Task: estimate the HLE17 result for Al3PAs2 in P3m1, trigonal.
Answer: electron effective mass 0.39 m_e

Q: What does r2SCAN+rVV10 give for KLiBaCl4 (potassium lithium barium chloride) in P21/m, monoclinic?
A: The electron effective mass is 0.55 m_e.

Q: What does r2SCAN give for K2CdGeTe4 in I-4, tetragonal?
A: The electron effective mass is 2.14 m_e.

Task: estimate the HSE06 result for BeMnS2 (beryllium manganese sulfide) in I-42d, tetragonal (under 3 GPa).
Answer: electron effective mass 0.81 m_e

Task: estimate the r2SCAN+U result for Ra3MnO5 in I4/mcm.
Answer: electron effective mass 38.00 m_e

Task: estimate the r2SCAN+D3(BJ) result for HgPSeS2 in C2/m, monoclinic.
Answer: electron effective mass 0.21 m_e

Task: estimate the r2SCAN result for pyrite-type GeN2 (-3% axial strain along [111] at fixed cross-section).
Answer: electron effective mass 0.53 m_e

Task: estimate the r2SCAN result for RbCd(CO3)F in P-6m2, hexagonal.
Answer: electron effective mass 0.44 m_e

Task: estimate the LDA result for Mg2CdI6 (magnesium cadmium iodide) in C2/m, monoclinic (under 8 GPa).
Answer: electron effective mass 0.36 m_e

Q: What does LDA give for a 2D form of InBr3 (indium bromide) (remark: doubtful)?
A: The electron effective mass is 1.47 m_e.

Task: estimate the r2SCAN+rVV10 result for rhombohedral Al4C3.
Answer: electron effective mass 0.35 m_e

Q: What does HSE06 give for HfGeN2O in Cc, monoclinic ((001) in-plane biaxial strain of -0.5%)?
A: The electron effective mass is 0.58 m_e.

Task: estimate the r2SCAN+U result for Ca2VO4 in I-42d.
Answer: electron effective mass 4.30 m_e

Task: estimate the HSEsol result for CsKBa2Sb2 (cesium potassium barium antimonide) in P-6m2, hexagonal (superlattice, 2/2 stacking).
Answer: electron effective mass 0.28 m_e

Q: What does r2SCAN+D3(BJ)-ATM give for C2N2S in Pbca, orthorhombic ((100) in-plane biaxial strain of +1%)?
A: The electron effective mass is 1.66 m_e.

Q: What does r2SCAN give for MgGa2HfO6 (magnesium gallium hafnium oxide) in R3, rhombohedral?
A: The electron effective mass is 0.38 m_e.

Task: estimate the LDA result for CsLiTe (cesium lithium telluride) in P-6m2, hexagonal.
Answer: electron effective mass 0.27 m_e

Q: What does r2SCAN give for MgZnHfO4 (magnesium zinc hafnium oxide) in Imma, orthorhombic?
A: The electron effective mass is 0.41 m_e.

Q: What does r2SCAN+rVV10 give for BaAu2GeTe2Se2 in C2, monoclinic?
A: The electron effective mass is 0.66 m_e.

Task: estimate the r2SCAN+rVV10 result for RbLaCdTe3 (rubidium lanthanum cadmium telluride) in Cmcm, orthorhombic.
Answer: electron effective mass 0.61 m_e